r2SCAN predicts that Zr2VAl3 (#63) has a mean energy for a set of vacant lattice sites of 2.69 eV.
r²SCAN+rVV10 gives LaNi4Bi12 (Im-3) a mean energy for a set of vacant lattice sites of 0.96 eV.
r2SCAN gives Ni2Ge (#194) a mean energy for a set of vacant lattice sites of -0.14 eV.
r2SCAN gives MnNi3Ge2 (#194) a mean energy for a set of vacant lattice sites of 0.34 eV.
r2SCAN predicts that Ni3RuSi4 (#6) has a mean energy for a set of vacant lattice sites of 1.58 eV.
r2SCAN gives Y2Cu2Sn (Cmmm) a mean energy for a set of vacant lattice sites of 1.53 eV.
r2SCAN predicts that ZrTiCu2GeSi (I4mm) has a mean energy for a set of vacant lattice sites of 2.24 eV.
r2SCAN predicts that Sc4Co3Cu (P4/mmm) has a mean energy for a set of vacant lattice sites of 1.50 eV.